HSE06+BSE predicts that SrMgSF<sub>2</sub> in P4mm has a n(589 nm) with excitonic effects of 1.948.
r2SCAN with spin–orbit coupling predicts that Rb<sub>7</sub>H<sub>5</sub>S in Cmcm has a SOC-induced valence-band spin splitting of 0.00 meV, a valence-band spin-splitting constant of 0.00 eV Å, a CB spin splitting of 0.00 meV and a spin-splitting strength α in the conduction band of 0.00 eV Å.
DFT-r2SCAN gives Rb<sub>3</sub>Ho<sub>2</sub>TmO<sub>6</sub> in C2/m a number of electrons in occupied 4p states per Rb atom of 5.9, a band center ε_4p − E<sub>VBM</sub> of occupied Rb states of -10.02 eV, a number of electrons in occupied 5d states per Ho atom of 1.3, a band center ε_5d − E<sub>VBM</sub> of occupied Ho states of -1.66 eV, a number of electrons in occupied 5d states per Tm atom of 1.3 and a band center ε_5d − E<sub>VBM</sub> of occupied Tm states of -1.64 eV.
r2SCAN with HSE06 band edges gives a native U interstitial in uranyl chloride in Pnma (remark: further charges may be stable) a no. of unpaired e⁻ (charge +4) of 2, a no. of unpaired e⁻ (charge +3) of 3, a no. of unpaired e⁻ (charge +2) of 4, a no. of unpaired e⁻ (charge +1) of 5 and a no. of unpaired e⁻ (charge 0) of 6.
r2SCAN+rVV10 gives MgSc6Te8 in Fm-3m a real part of the relative permittivity at 633 nm of 8.1 and an Im(ε) at 633 nm of 2.8.
DFT-r2SCAN gives La<sub>2</sub>CuAg<sub>2</sub> in Amm2 an average net Bader charge per La atom of 1.37 e, an average net Bader charge per Cu atom of -0.70 e and an average net Bader charge per Ag atom of -1.02 e.
DFT-r2SCAN gives lutetium hafnate in C2/m (absolute temperature 300 K) a lattice thermal conductivity along the a axis within a single 100 nm grain of 3.3 W/m·K, an intragrain lattice thermal conductivity along b for a grain size of 100 nm of 3.0 W/m·K and a grain-interior phonon thermal conductivity parallel to c at 100 nm grain size of 2.9 W/m·K.
DFT-r2SCAN predicts that HfOsIrGa in F-43m has a formation energy per atom of -0.7 eV/atom.
DFT-r2SCAN gives Sc<sub>5</sub>ZnAl<sub>4</sub> in P4/mmm an imaginary part of the interband dielectric function at 0.5 eV of 17, an imaginary part of the interband dielectric function at 0.75 eV of 12, an imaginary part of the interband dielectric function at 1 eV of 16, an imaginary part of the interband dielectric function at 1.25 eV of 23, an imaginary part of the interband dielectric function at 1.5 eV of 33 and an imaginary part of the interband dielectric function at 2 eV of 28.
DFT-r2SCAN gives CaLaCoNbO6 in Pc a ρ of 5.75 g/cm³, an E<sub>hull</sub> (compound itself excluded from the hull) of 12 meV atom⁻¹ and a cohesive energy E<sub>c</sub> of 6.36 eV/atom.
DFT-r2SCAN predicts that copper(III) fluoride in P6<sub>3</sub>22 has a ∂E<sub>g</sub>/∂p of 11.6 meV/GPa, a calculated band gap volume deformation potential of -1.09 eV, a calculated direct-gap volume deformation potential a<sub>V</sub> of -0.94 eV, a logarithmic volume derivative of the magnetic moment of -0.19 and a bulk modulus of 94.0 GPa.
DFT-r2SCAN gives Ge2PrRh2 in No. 139 an imaginary part of the interband dielectric function at 3 eV of 11 and an imaginary part of the interband dielectric function at 5 eV of 8.9.